Computed values

r2SCAN gives Au₆ZnSn in #12 (remark: elastically unstable) an elastic constant C11 of 94.5 GPa, an elastic constant C12 of 91.0 GPa, an elastic constant C13 of 90.5 GPa, an elastic constant C22 of 105 GPa, an elastic constant C23 of 97.1 GPa and an elastic constant C33 of 180 GPa.
r2SCAN gives NiSn in #191 an elastic constant C11 of 191 GPa, an elastic constant C12 of 107 GPa, an elastic constant C13 of 76.4 GPa, an elastic constant C33 of 223 GPa and an elastic constant C44 of 52.4 GPa.